DFT results

formula, symmetry, system, method, remark, average electron effective mass [m₀]
Nb2SnSrO8, C2/m, -, HSE12s, -, 0.90
antimony oxysulfide, C2/m, -, r2SCAN+rVV10, -, 0.49
C14H18Cl4MoN2, C2/m, -, r2SCAN+rVV10, -, 5.70
BeAcH5, R-3c, -, r²SCAN, -, 1.20
CdAuAgSiS4, I-4, -, MVS, -, 0.23
ZnC2N2S2, C2/m, -, r2SCAN+rVV10, -, 1.15
VTl2NaCl6, C2/m, -, r2SCAN+U+rVV10, -, 12.00
phosphorus trichloride, P-1, -, LDA, -, 0.95
Ba5Se4Te, Immm, -, HLE16, doubtful, 0.62
LiNa2BO3, C2, -, r²SCAN, -, 0.53
Ga3Pb3Ge2SbO14, P321, -, r²SCAN, -, 0.53
Ga2AlAs2P, P3m1, -, HSE06, -, 0.17
Ba2SeH2, I4/mmm, +0.8% [100] uniaxial strain, WC, -, 0.43
SnRaLi2Se4, I-42m, -, r2SCAN+D3(BJ), -, 0.48
GaHgF5, C2/c, carriers: electrons, "HSE06 with spin-orbit coupling where it matters, over all directions", -, 0.48
manganese carbodiimide, P-6m2, -, GGA-PBEsol, doubtful: the gap is so narrow that the bands may be inverted, 1.59
Cs2HgIBr3, P21/m, -, r2SCAN+rVV10, -, 0.59
ThRaSb2, R-3m, -, r2SCAN+rVV10, -, 0.27
Pt3SrO6, Cmmm, -, r²SCAN, -, 1.90
Er3HoTl4S8, R-3m, -, r2SCAN+rVV10, -, 0.91
Np4CaO12, C2/m, -, r²SCAN, -, 4.20
K2Rb3CsAs2, P3m1, -, r2SCAN+rVV10, -, 0.18
Ag2TmDyTe4, Cmm2, -, r2SCAN+rVV10, -, 0.59
NbAlPb2O6, Fm-3m, -, MS0, -, 0.58
Cs2CaBr2I2, I4/mmm, -, r²SCAN, -, 0.74
ZnTaNbO6, P-31c, -, r²SCAN, -, 1.20
VCa5O6, C2/m, -, r2SCAN+U, -, 0.85
C8H7PO2, P2_1, -, LDA, -, 4.77
Cs2AgRhF6, Fm-3m, -, WC, -, 0.95
In3Hg2Li3Se8, P-4, -, GGA-PBEsol, -, 0.12
HZO, I4_1md, -, r²SCAN, -, 1.00
LaBrClI, Pm, (1+1) SL, SCAN+rVV10, doubtful, 3.53